Simulation summary

1. BaCd2I6 (P2/c): a learned potential, harmonic, on a structure that the potential relaxed and DFT didn't frequency of the softest zone-centre optic mode with a machine-learning interatomic potential (negative when imaginary) 9 cm^-1, maximum phonon frequency at Γ from a machine-learned interatomic potential (no NAC) 178 cm^-1, lowest vibrational wavenumber among modes that double the unit cell (machine-learned force field, negative when imaginary) 9 cm^-1, imaginary soft-mode frequency from an ML potential (most negative value, 0 if none) 0 cm^-1, highest phonon wavenumber calculated with a machine-learning force field 184 cm^-1, average vibrational frequency calculated with a machine-learned force field 78 cm^-1
2. tetragonal GeLi<sub>8</sub>Mg (P4/m): DFT (PBE) D<sub>calc</sub> 1.40 g/cc, E<sub>compound</sub> − E<sub>competing</sub> phases 23 meV per atom, E<sub>coh</sub> 1.96 eV atom⁻¹, DOS at the Fermi level 0.41 per eV per atom